Calculated properties

According to r²SCAN, Cu4Pd8La (space group I4/mmm, No. 139) has a Bader partial charge averaged over La sites of 1.67 e, a Bader partial charge averaged over Pd sites of -0.28 e and a Bader partial charge averaged over Cu sites of 0.14 e.
At the r²SCAN level, Hf3Fe2Si3 (space group Cmcm) shows a Bader partial charge averaged over Hf sites of 1.46 e, a Bader partial charge averaged over Fe sites of -0.49 e and a Bader partial charge averaged over Si sites of -1.13 e.
At the r2SCAN+rVV10 level, PuSc2Cl6 (space group C2/m, No. 12) shows a Bader partial charge averaged over Sc sites of 1.67 e, a Bader partial charge averaged over Pu sites of 1.25 e and a Bader partial charge averaged over Cl sites of -0.76 e.
According to r²SCAN, Pt2Ni (space group Pnma, No. 62) has a Bader partial charge averaged over Ni sites of 0.50 e and a Bader partial charge averaged over Pt sites of -0.25 e.
According to r²SCAN, Rh6RuMg (space group P4/mmm, No. 123) has a Bader partial charge averaged over Mg sites of 1.61 e, a Bader partial charge averaged over Ru sites of 0.27 e and a Bader partial charge averaged over Rh sites of -0.31 e.
According to r²SCAN, AlFe6B2 (space group Immm, No. 71) has a Bader partial charge averaged over Fe sites of -0.01 e, a Bader partial charge averaged over Al sites of 1.68 e and a Bader partial charge averaged over B sites of -0.80 e.
According to r²SCAN, In3RhMg12 (space group P4/mmm, No. 123) has a Bader partial charge averaged over Mg sites of 1.20 e, a Bader partial charge averaged over Rh sites of -5.04 e and a Bader partial charge averaged over In sites of -3.12 e.
According to r2SCAN+U, Ti5Pb5O14 (space group P1, No. 1) has a Bader partial charge averaged over Pb sites of 1.26 e, a Bader partial charge averaged over Ti sites of 2.25 e and a Bader partial charge averaged over O sites of -1.25 e.
According to r²SCAN, Ga3Ru2Mg3 (space group P-62m, No. 189) has a Bader partial charge averaged over Mg sites of 1.40 e, a Bader partial charge averaged over Ru sites of -1.20 e and a Bader partial charge averaged over Ga sites of -0.48 e.
According to r²SCAN, GaTi2Si (space group P2_1/m, No. 11) has a Bader partial charge averaged over Ti sites of 1.26 e, a Bader partial charge averaged over Ga sites of -1.05 e and a Bader partial charge averaged over Si sites of -1.48 e.
According to r2SCAN+U, vanadium borate (space group P2_1/m, No. 11) has a Bader partial charge averaged over V sites of 2.01 e, a Bader partial charge averaged over B sites of 2.42 e and a Bader partial charge averaged over O sites of -1.47 e.
At the r²SCAN level, Cu2RuLa2 (space group C2/m, No. 12) shows a Bader partial charge averaged over La sites of 1.30 e, a Bader partial charge averaged over Ru sites of -1.20 e and a Bader partial charge averaged over Cu sites of -0.70 e.
At the r²SCAN level, AgPd7As2 (space group I4/mmm, No. 139) shows a Bader partial charge averaged over Pd sites of -0.08 e, a Bader partial charge averaged over Ag sites of 0.14 e and a Bader partial charge averaged over As sites of 0.19 e.
According to r²SCAN, Ho4Ba3O9 (space group R32, No. 155) has a Bader partial charge averaged over Ba sites of 1.53 e, a Bader partial charge averaged over Ho sites of 2.12 e and a Bader partial charge averaged over O sites of -1.45 e.
According to r²SCAN, scheelite-type lead molybdate has a Bader partial charge averaged over Pb sites of 1.56 e, a Bader partial charge averaged over Mo sites of 2.73 e and a Bader partial charge averaged over O sites of -1.07 e.
According to r2SCAN+rVV10, Al4CaSe7 (space group Pmn2_1, No. 31) has a Bader partial charge averaged over Ca sites of 1.56 e, a Bader partial charge averaged over Al sites of 2.22 e and a Bader partial charge averaged over Se sites of -1.49 e.
According to r²SCAN, IrYLaGe2 (space group C2/m, No. 12) has a Bader partial charge averaged over La sites of 1.57 e, a Bader partial charge averaged over Y sites of 1.68 e, a Bader partial charge averaged over Ir sites of -1.54 e and a Bader partial charge averaged over Ge sites of -0.86 e.
According to r²SCAN, GaZn3Sc4 (space group R-3m, No. 166) has a Bader partial charge averaged over Sc sites of 1.43 e, a Bader partial charge averaged over Zn sites of -1.35 e and a Bader partial charge averaged over Ga sites of -1.70 e.
At the r²SCAN level, Au6Pd2Mn3 (space group C2/m, No. 12) shows a Bader partial charge averaged over Mn sites of 1.06 e, a Bader partial charge averaged over Pd sites of -0.12 e and a Bader partial charge averaged over Au sites of -0.49 e.
According to r²SCAN, Y4Ir3Cu (space group P4/mmm) has a Bader partial charge averaged over Y sites of 1.66 e, a Bader partial charge averaged over Ir sites of -1.90 e and a Bader partial charge averaged over Cu sites of -0.94 e.
According to r2SCAN+U, SnTiCrO6 (space group P4_2nm, No. 102) has a Bader partial charge averaged over Cr sites of 2.13 e, a Bader partial charge averaged over Ti sites of 2.43 e, a Bader partial charge averaged over Sn sites of 2.61 e and a Bader partial charge averaged over O sites of -1.20 e.
At the r²SCAN level, Cu2Mn2Ca3As4 (space group P-3m1, No. 164) shows a Bader partial charge averaged over Ca sites of 1.44 e, a Bader partial charge averaged over Mn sites of 0.84 e, a Bader partial charge averaged over Cu sites of -0.13 e and a Bader partial charge averaged over As sites of -1.43 e.
According to r2SCAN+rVV10, BaGaSb3 (space group Cc) has a Bader partial charge averaged over Ba sites of 1.35 e, a Bader partial charge averaged over Ga sites of 0.20 e and a Bader partial charge averaged over Sb sites of -0.51 e.
At the r2SCAN+rVV10 level, Ga4AgSe7 (space group Pmn2_1, No. 31) shows a Bader partial charge averaged over Ag sites of 0.32 e, a Bader partial charge averaged over Ga sites of 1.06 e and a Bader partial charge averaged over Se sites of -0.65 e.
At the r²SCAN level, Al3AuPt4La2 (space group P-4m2, No. 115) shows a Bader partial charge averaged over La sites of 1.65 e, a Bader partial charge averaged over Pt sites of -1.93 e, a Bader partial charge averaged over Au sites of -0.78 e and a Bader partial charge averaged over Al sites of 1.74 e.
According to r²SCAN, Ca7Sr (space group Fm-3m, No. 225) has a Bader partial charge averaged over Sr sites of 0.84 e and a Bader partial charge averaged over Ca sites of -0.03 e.
At the r2SCAN+rVV10 level, SbNS2Cl6 (space group Immm) shows a Bader partial charge averaged over Sb sites of 2.36 e, a Bader partial charge averaged over N sites of -1.54 e, a Bader partial charge averaged over S sites of 1.16 e and a Bader partial charge averaged over Cl sites of -0.52 e.
According to r²SCAN, PtRh6Ni8 (space group P-1, No. 2) has a Bader partial charge averaged over Ni sites of 0.19 e, a Bader partial charge averaged over Rh sites of -0.16 e and a Bader partial charge averaged over Pt sites of -0.50 e.
At the r²SCAN level, RhCu3Al6 (space group P3m1) shows a Bader partial charge averaged over Rh sites of -3.87 e, a Bader partial charge averaged over Cu sites of -1.91 e and a Bader partial charge averaged over Al sites of 1.60 e.
According to r²SCAN, HfSnB2O6 (space group R-3, No. 148) has a Bader partial charge averaged over Hf sites of 2.80 e, a Bader partial charge averaged over Sn sites of 1.55 e, a Bader partial charge averaged over B sites of 2.42 e and a Bader partial charge averaged over O sites of -1.53 e.
At the r²SCAN level, MgEr2Ge2 (space group P4/mbm, No. 127) shows a Bader partial charge averaged over Er sites of 1.41 e, a Bader partial charge averaged over Mg sites of 1.06 e and a Bader partial charge averaged over Ge sites of -1.94 e.
According to r²SCAN, Ga3CuNd (space group I4mm, No. 107) has a Bader partial charge averaged over Nd sites of 1.48 e, a Bader partial charge averaged over Cu sites of -0.61 e and a Bader partial charge averaged over Ga sites of -0.29 e.